Simulation summary

Task: estimate the HSE06 result for the complex formed by a Si atom occupying a Hf lattice site and an Al atom occupying a Hf lattice site in monoclinic HfO$_{2}$.
Answer: metastable transition level above valence band (-1/-2) 5.43 eV and metastable transition level below conduction band (-1/-2) 0.26 eV

Q: What does r2SCAN give for Sn on Ga's site next to a vacancy of As in zinc-blende GaAs in F-43m (remark: Sn_Ga–v_As can rearrange into a lower defect)?
A: The metastable transition level above valence band (+2/+1) is 0.49 eV and the metastable transition level above valence band (+1/0) is 0.33 eV.